[DFT (r2SCAN)] BaN2O2Th2 (R-3m, no. 166): unit-cell volume (hexagonal axes, Z = 3) = 373.4 Å³
[DFT (r2SCAN)] Ca2Au6Si (Fm-3m): unit cell volume (36 atoms) = 733.0 Å³
[r²SCAN+rVV10] lithium niobium oxide Li3NbO4 (C2/m, no. 12): unit cell volume (Z = 4) = 339.5 Å³
[DFT (r2SCAN)] Hg5S3Se2 (R3m, no. 160): unit cell volume (hexagonal axes) = 822.6 Å³, number of formula units Z = 3
[PET-MAD-S 1.6 (machine-learned potential)] Ca3NAs (Pnma): cell volume V (Z = 4) = 426.5 Å³
[DFT (r2SCAN)] Mg-Zn-Al compound Mg2Zn2Al3 (C2/m, no. 12): cell volume = 247.7 Å³, number of atoms in the cell = 14, volume per atom = 17.69 Å³
[rev-vdW-DF2] HfMo2O8 (P-3m1): volume of the unit cell (Z = 1) = 176.9 Å³
[hybrid DFT (HSE06)] Ge2SiSn (Pm, no. 6): cell volume = 200.0 Å³, number of formula units Z = 2, volume per atom = 25.00 Å³
[hybrid DFT (HSE06)] zinc indium gallium sulfide ZnInGaS4 (I-4, no. 82): unit-cell volume (14 atoms) = 323.5 Å³, volume per atom = 23.11 Å³
[DFT (r2SCAN)] Gd-Hg-Cd compound GdHgCd2 (Cmcm, no. 63): unit cell volume = 378.1 Å³, number of formula units Z = 4
[DFT (r2SCAN)] iridium tin germanide IrSnGe3 (P3_121, no. 152): conventional cell volume = 281.4 Å³, number of atoms in the cell = 15, volume per atom = 18.76 Å³
[r²SCAN+rVV10] Ta2NiSe6 (C2/m): unit cell volume = 393.5 Å³, number of formula units Z = 2, volume per atom = 21.86 Å³
[PET-MAD-S 1.6 (machine-learned potential)] B1 AsGa: unit-cell volume = 150.9 Å³, number of atoms in the cell = 8, volume per atom = 18.87 Å³
[DFT (r2SCAN)] Nb-Mo compound Nb3Mo (Immm, no. 71): unit cell volume = 138.7 Å³, number of atoms in the cell = 8
[DFT (r2SCAN)] Mo-Ni-Rh-Pt compound MoNiRhPt (I-4m2, no. 119): volume of the unit cell = 109.4 Å³, number of formula units Z = 2, volume per atom = 13.67 Å³
[DFT (r2SCAN)] cesium gadolinium fluoride CsGdF4 (Pnma, no. 62): unit-cell volume (24 atoms) = 399.1 Å³, volume per atom = 16.63 Å³
[DFT (r2SCAN)] zirconium oxide Zr2O (P312, no. 149): conventional cell volume = 288.4 Å³, number of formula units Z = 6
[DFT (r2SCAN)] barium titanium oxide Ba3Ti3O8 (Cmcm, no. 63): cell volume = 805.3 Å³, number of atoms in the cell = 56, volume per atom = 14.38 Å³
[SevenNet-0 (machine-learned potential)] Mg2CdZn3O6 (C2): unit-cell volume (24 atoms) = 313.6 Å³, volume per atom = 13.07 Å³
[DFT (r2SCAN)] LiTiO2 (I41/amd): cell volume = 138.7 Å³, number of atoms in the cell = 16
[DFT-PBEsol] Ca-Cu-Pb compound Ca5CuPb3 (P6_3/mcm, no. 193): unit cell volume (18 atoms) = 513.9 Å³, volume per atom = 28.55 Å³
[vdW-DF2] Ca-Mg-Zn compound Ca2Mg4Zn (R-3m, no. 166): unit cell volume (hexagonal axes, Z = 3) = 550.3 Å³, volume per atom = 26.21 Å³
[HSE12] Zr-Nb-Ta-Au compound Zr3NbTa2Au4 (Amm2, no. 38): volume of the conventional unit cell (Z = 2) = 377.7 Å³
[r²SCANh] B2 HfCo (Pm-3m): unit cell volume (Z = 1) = 32.40 Å³